GGA-PBE gives Mn2KO4 (space group #12) a crystallographic density D_x of 3.78 g cm⁻³, a decomposition energy ΔE_d (compound minus competing phases) of 19 meV per atom, a cohesion energy of 4.76 eV/atom and a Fermi-level density of states of 0.50 per eV per atom.
r²SCAN+rVV10 gives Cs3Te (space group #121) a crystallographic density D_x of 3.62 g cm⁻³, a decomposition energy ΔE_d (compound minus competing phases) of 88 meV per atom, a cohesion energy of 2.06 eV/atom and a Fermi-level density of states of 0.24 per eV per atom.
r²SCAN predicts that RaSeO4 (space group #88) has a crystallographic density D_x of 6.06 g cm⁻³ and a cohesion energy of 4.37 eV/atom.
r²SCAN predicts that NiCuKF6 (space group #216) has a crystallographic density D_x of 3.98 g cm⁻³, a decomposition energy ΔE_d (compound minus competing phases) of 2 meV per atom and a cohesion energy of 3.87 eV/atom.